InNaTe2 in I4/mcm; PET-OMat-S+D3(BJ) (machine-learned potential); unit cell volume (16 atoms): 476.9 Å³; volume per atom: 29.81 Å³
ZnCdSeTe in R3m; MACE-MPA-0 (machine-learned potential); unit cell volume (hexagonal axes): 360.5 Å³; number of formula units Z: 3; volume per atom: 30.04 Å³
PbCs4Cl6 in R-3c; DFT (PBE); unit cell volume (hexagonal axes): 2641 Å³; number of atoms in the cell: 66
Ce2Ge3O9 in P-1; r2SCAN+U; unit cell volume (Z = 2): 346.1 Å³